formula & symmetry & system & theory & remark & result \\
\hline
1L-α-In$_2$Se$_3$ (octahedral In down)/Pd(110) & - & - & r2SCAN+rVV10 with HSE06 band edges & this method failed a lab check: a barrier's change between two contacts, against spectra & Schottky barrier to the conduction band -0.210 eV; Schottky barrier to the valence band 1.75 eV \\
SmCsSiS4 & P212121 & P atom occupying a Si lattice site (P_Si) & r2SCAN+rVV10 with HSE06 band edges & - & ZPL energy for hole capture by the -1 charge state 2.53 eV; relaxation energy for hole capture in charge state -1 0.96 eV; ⟨ħω⟩ (h⁺ capture, initial q = -1) 26 meV; lower limit of the Huang-Rhys parameter for hole capture at q = -1 36.9; classical hole capture barrier from the configuration coordinate diagram (initial charge -1) 0.64 eV; peak photon energy emitted if hole capture by the -1 charge state is radiative 1.57 eV \\
D019 Ti3In & P63/mmc & - & DFT (LDA) & - & average volume per atom 17 Å³ per atom \\
Sr2Hf3O8 & C2/m & - & DFT-r2SCAN & - & electron effective mass m$_n$* (density of states) 1.7 m_e; N$_c$ at 300 K 5.5e+19 cm^-3; energy separation to the next conduction band 0.15 eV; hole effective mass m$_p$* 3.1 m_e; m$_h$* (DOS) 5.8 m_e; N$_v$ at 300 K 3.5e+20 cm^-3 \\
HfZr2Ir2In3 & Amm2 & - & DFT-r2SCAN & - & incompressibility 138 GPa \\
AgAl$_3$CoHf$_3$Pd & P$\bar{6}$ & in the Hf$_3$PdCoCuAl$_3$ lattice & DFT-PBEsol & - & near-Fermi-level density of states (DOS, window half-width ≈ 0.2 eV) 0.395 states/eV per atom \\
KLaO$_3$Pd (100) surface & C2/m & - & DFT-r2SCAN & - & surface energy per unit area 0.6 J m-2 \\
Al$_2$SnTe & I$\bar{4}$2d & at a temperature of 600 K & r2SCAN+rVV10 & - & lattice contribution to the thermal conductivity 8.0 W/(m K); lattice thermal conductivity without isotope scattering 8.2 W/(m K); lattice thermal conductivity including grain-boundary scattering (100 nm grains) 3.9 W/(m K); lattice thermal diffusivity (D$_{lat}$) 5.9 mm²/s; C$_V$ per unit volume 1.35 MJ/(m³ K); heat-capacity-weighted mean anharmonic linewidth relative to frequency (%) 1.8 \\
Al$_8$Hf$_3$Rh$_4$ & Fm$\bar{3}$m & - & DFT-r2SCAN & - & shortest Rh–Al distance 2.51 angstrom; shortest Hf–Rh distance 2.56 angstrom \\
Cmc21 Ge2ON2(110) on P63mc AlN(11-20) & - & - & r2SCAN+rVV10 & - & interfacial work of separation 3.49 J m-2; shortest interatomic distance across the interface 1.84 angstrom; interface dipole potential step ΔV 0.0943 eV \\
Cr$_3$C(001)/monoclinic HfO$_2$(10$\bar{1}$) stack & - & - & r2SCAN+rVV10 & this method failed a lab check: work of separation & interfacial work of separation 2.94 J m-2 \\
Cl$_4$NbOTl & Pbca & - & r2SCAN+rVV10 & - & electron effective mass m* 3.10 m_e \\
Ho3Pd2Ga9 & Immm & - & DFT-r2SCAN & - & average volume per atom 18 Å³ per atom \\
P$_4$Sn$_2$TeZn$_3$ & I$\bar{4}$m2 & - & DFT-HSE06 & - & computed VBM–CBM gap 1.2 eV \\
Cl$_2$Cs$_4$I$_3$Tl & P1 & - & DFT-PBEsol & - & enthalpy of formation -1.6 eV/atom \\
InRh4Se8 & F-43m & - & DFT-r2SCAN & - & average volume per atom 23 Å³ per atom \\
RuV$_2$W & P4/mmm & - & DFT-r2SCAN & - & Re ε$_r$ at 633 nm wavelength 3.0; ε$_2$ at 633 nm 33 \\
Cu$_2$O$_2$SeTeY$_2$ & P4mm & - & r2SCAN + spin-orbit coupling & - & intrinsic Seebeck coefficient along the a axis at 900 K -48 uV/K; Seebeck coefficient along c at zero doping and T = 900 K -820 uV/K \\
glassy aluminum magnesium silicon oxide (Mg/(Al+Mg+Si) = 0.31, Si/(Al+Mg+Si) = 0.29) & - & - & r2SCAN+rVV10 & a learned potential made the glass & density d 2.90 g/cc \\
GeN$_2$Zr$_3$ & P6$_3$/mmc & - & DFT-r2SCAN & - & rigidity modulus 102 GPa; Young's modulus (Y) 260 GPa; negative ratio of transverse to axial strain 0.28; ρ$_{calc}$ 7.14 g/cc; K 193 GPa; universal elastic anisotropy index 0.14 \\
CuZn2AlS4 & I-42m & Ni on Zn's site & r2SCAN with HSE06 band edges & - & transition level ε(+1/0) measured from the VBM 0.52 eV; transition level ε(+1/0) measured down from the CBM 2.56 eV; transition level ε(0/-1) measured from the VBM 1.92 eV; transition level ε(0/-1) measured down from the CBM 1.16 eV \\
Ni$_4$O$_8$Sr & R$\bar{3}$m & - & r2SCAN+U & - & ρ$_{calc}$ 4.50 g/cc; energy above the convex hull of competing phases 38 meV atom⁻¹ \\
CaLi$_2$S$_4$Zr & P2/m & - & DFT-r2SCAN & - & E_above_hull 50 meV atom⁻¹; E$_{coh}$ per atom 4.71 eV/atom; ρ$_{calc}$ 2.92 g/cc \\
Li6OTe2 & P-3m1 & - & DFT-r2SCAN & - & average volume per atom 16 Å³ per atom \\
MgZr2Ge2 & P4/mbm & - & DFT-r2SCAN & - & ħω_p 1.68 eV; root-mean-square Fermi velocity 2.35 ×10⁵ m/s; ρ$_{0λ}$ product 45.1 ×10⁻¹⁶ Ω m²; minimum unscreened plasma frequency 1.56 eV; plasma frequency along the direction where it is highest 1.90 eV; best-axis ρλ 34.9 ×10⁻¹⁶ Ω m² \\
F$_6$Mn$_2$Pb & P$\bar{3}$1m & - & SevenNet-l3i5 (machine-learned potential) & without LO-TO splitting & highest optical phonon frequency at Γ 382 1/cm \\
MgIn6WO12 & P-1 & - & DFT-HSE06 & - & computed minimum direct band gap 0.51 eV \\
yttrium ruthenate pyrochlore & - & - & DFT-r2SCAN & - & average volume per atom 12 Å³ per atom \\
molybdenum(IV) oxybromide & C2/m & biaxial ε$_∥$ = +3.6%, (100) plane & rev-vdW-DF2 & - & average volume per atom 22 Å³ per atom \\
Nb$_2$TaTe$_8$V & P$\bar{1}$ & - & DFT-r2SCAN & - & computed VBM–CBM gap 0.0 eV \\
V3O7 & I4/mmm & - & DFT-r2SCAN & the magnetic order is undecided & maximum atomic magnetic moment μ$_{max}$ 0.82 Bohr magnetons; μ$_{0M}$ 0.10 T; spin polarization ratio at the Fermi energy (absolute value) 89 %; magnetic energy difference ΔE = E$_{other}$ − E$_{FM}$ (lowest-energy other order) 1 meV per magnetic atom \\
B$_3$CdKO$_6$ & C2/c & - & DFT-r2SCAN & - & ρ$_{calc}$ 3.26 g/cc; energy above the convex hull of competing phases 15 meV atom⁻¹; E$_{coh}$ per atom 5.76 eV/atom \\